Computed values

SrBOF3 [P21/c], at 600 K / DFT (r2SCAN) / frequency at which the normalised accumulated lattice thermal conductivity reaches 50% 139 1/cm / frequency at which the normalised accumulated lattice thermal conductivity reaches 90% 876 1/cm
CaB2C2 [I4/mcm, no. 140], temperature: 600 K / DFT (r2SCAN) / frequency at which the normalised accumulated lattice thermal conductivity reaches 50% 317 1/cm / frequency at which the normalised accumulated lattice thermal conductivity reaches 90% 744 1/cm
MnMgF5 [P-1, no. 2], temperature: 300 K / r²SCAN+U / frequency at which the normalised accumulated lattice thermal conductivity reaches 50% 72 1/cm / frequency at which the normalised accumulated lattice thermal conductivity reaches 90% 291 1/cm
CaNaAsO4 [Pnma, no. 62], temperature: 300 K / DFT (r2SCAN) / frequency at which the normalised accumulated lattice thermal conductivity reaches 50% 59 1/cm / frequency at which the normalised accumulated lattice thermal conductivity reaches 90% 135 1/cm
VLiCl4 [P-1, no. 2], temperature: 300 K / r²SCAN+U+rVV10 / frequency at which the normalised accumulated lattice thermal conductivity reaches 50% 67 1/cm / frequency at which the normalised accumulated lattice thermal conductivity reaches 90% 158 1/cm
L12 Ni3Fe [Pm-3m, no. 221], temperature: 300 K / DFT (r2SCAN) / frequency at which the normalised accumulated lattice thermal conductivity reaches 50% 164 1/cm / frequency at which the normalised accumulated lattice thermal conductivity reaches 90% 226 1/cm
VCuRb2S4 [Fddd, no. 70], temperature: 300 K / r²SCAN+rVV10 / frequency at which the normalised accumulated lattice thermal conductivity reaches 50% 42 1/cm / frequency at which the normalised accumulated lattice thermal conductivity reaches 90% 153 1/cm
BeZnS2 [P3m1, no. 156], temperature: 600 K / DFT (r2SCAN) / frequency at which the normalised accumulated lattice thermal conductivity reaches 50% 67 1/cm / frequency at which the normalised accumulated lattice thermal conductivity reaches 90% 203 1/cm
ordered W0.5Mo0.5Se1.5S0.5 [P3m1, no. 156], temperature: 600 K / r²SCAN+rVV10 / frequency at which the normalised accumulated lattice thermal conductivity reaches 50% 81 1/cm / frequency at which the normalised accumulated lattice thermal conductivity reaches 90% 129 1/cm
Pd6DyNaO8 [Pm-3, no. 200], temperature: 600 K / DFT (r2SCAN) / frequency at which the normalised accumulated lattice thermal conductivity reaches 50% 63 1/cm / frequency at which the normalised accumulated lattice thermal conductivity reaches 90% 173 1/cm
Rh3Fe2CuS8 [R3m, no. 160], temperature: 600 K / DFT (r2SCAN) / frequency at which the normalised accumulated lattice thermal conductivity reaches 50% 49 1/cm / frequency at which the normalised accumulated lattice thermal conductivity reaches 90% 97 1/cm
ordered BaTe0.25Se0.75 [Pmmm, no. 47], temperature: 600 K / r²SCAN+rVV10 / frequency at which the normalised accumulated lattice thermal conductivity reaches 50% 44 1/cm / frequency at which the normalised accumulated lattice thermal conductivity reaches 90% 85 1/cm